Calculated properties

Ag2Ge4O9 [Pca2_1, No. 29] by DFT-HSE06 → unit-cell volume (60 atoms) 755.6 Å³, volume per atom 12.59 Å³
PdTeIBr [P-1, No. 2] by rev-vdW-DF2 → unit-cell volume (Z = 2) 227.2 Å³
SrMg2InSn [Fmm2] by DFT-PBEsol → unit-cell volume (Z = 4) 545.7 Å³
ordered Ga0.5Al0.5N [R-3m, No. 166] by PET-OMat-S (machine-learned potential) → unit-cell volume (hexagonal axes) 108.9 Å³, number of atoms in the cell 12
orthorhombic lanthanum scandate by DFT-r2SCAN → unit-cell volume 267.8 Å³, number of atoms in the cell 20
AlGa2As3 [Cmc21] by DFT-r2SCAN → unit-cell volume 547.1 Å³, number of formula units Z 4
ordered BCl1.5I1.5 [P-6, No. 174] by HSE06+D3 → unit-cell volume (8 atoms) 314.5 Å³
Sb2O2IBr [Cm, No. 8] by r2SCAN+rVV10 → unit-cell volume 285.1 Å³, number of formula units Z 2
GaCrTaO6 [P4_2nm, No. 102] by r2SCAN+U → unit-cell volume 186.7 Å³, number of atoms in the cell 18, volume per atom 10.37 Å³
ZrRh2Li [P4/mmm, No. 123] by DFT-r2SCAN → unit-cell volume (Z = 1) 59.80 Å³
PbRuP2 [R3m, No. 160] by PET-OMat-S (machine-learned potential) → unit-cell volume (hexagonal axes) 278.3 Å³, number of atoms in the cell 12, volume per atom 23.19 Å³
hcp magnesium by WC → unit-cell volume 45.11 Å³, number of atoms in the cell 2, volume per atom 22.55 Å³
strontium aluminum niobate (Sr2AlNbO6) [P4/mmm, No. 123] by DFT-r2SCAN → unit-cell volume 120.4 Å³, number of atoms in the cell 10
PbLaNi2S6 [Fm-3m, No. 225] by PET-OMat-S (machine-learned potential) → unit-cell volume 759.1 Å³, number of formula units Z 4
HfSeTe [C2/m] by r2SCAN+D3(BJ) → unit-cell volume (Z = 4) 339.5 Å³
ScNi4Au [F-43m, No. 216] by SevenNet-0 (machine-learned potential) → unit-cell volume (24 atoms) 317.7 Å³
LuUO4 [P4/mbm] by DFT-r2SCAN → unit-cell volume 149.5 Å³, number of atoms in the cell 12
AlSb [F-43m] by DFT-PBE → unit-cell volume 242.1 Å³, number of atoms in the cell 8
NiCu3Al [I4mm, No. 107] by EAM (force field) (remark: doubtful: it relaxed to a cell whose proportions differ from the given one's by over 8%) → unit-cell volume 129.2 Å³, number of formula units Z 2
Bi4Se3 [C2/m, No. 12] by DFT-r2SCAN → unit-cell volume 456.5 Å³, number of formula units Z 2
V4GaC3 [P6_3/mmc, No. 194] by DFT-r2SCAN → unit-cell volume (16 atoms) 165.3 Å³
hcp copper by DFT-PBE → unit-cell volume 24.01 Å³, number of atoms in the cell 2
GdPdTl [P-62m, No. 189] by DFT-r2SCAN → unit-cell volume 203.6 Å³, number of atoms in the cell 9
C20H26N10O14 [P-1, No. 2] by r2SCAN+rVV10 → unit-cell volume 604.1 Å³, number of formula units Z 1